First-principles data

crystal & symmetry & case & functional & remark & result \\
\hline
Sr₃CuPtO₆ & C2/c & (001)-oriented surface, terminated by half a plane of O, with half a plane of Pt, O, half a plane of O and Sr beneath & r²SCAN & - & E − E_VBM of occupied surface states 0.25 eV; onset of empty surface states below the bulk CB edge 0.72 eV; isotropic surface stress f (tensile positive) -0.4 N/m \\
Pr(HF)(BF₄)₂F & P2₁/m & (100)-oriented surface, terminated by F (out of F₃B), with F, B (out of FB), 2 F, F (out of FB), F₂B (out of F₃B) and Pr beneath & r²SCAN & 4f levels left out & E − E_VBM of occupied surface states 1.04 eV; onset of empty surface states below the bulk CB edge 0.51 eV; isotropic surface stress f (tensile positive) 0.5 N/m \\
zircon-type lutetium vanadate & - & (110)-oriented surface, terminated by 2 O, with LuV beneath & r²SCAN & - & E − E_VBM of occupied surface states 0.39 eV; isotropic surface stress f (tensile positive) 1.9 N/m \\
orthorhombic Ba2SiO4 & Pnma & (101) surface, ending in 2 O over Ba & r²SCAN & - & E − E_VBM of occupied surface states 0.68 eV; onset of empty surface states below the bulk CB edge 1.70 eV; isotropic surface stress f (tensile positive) 0.1 N/m \\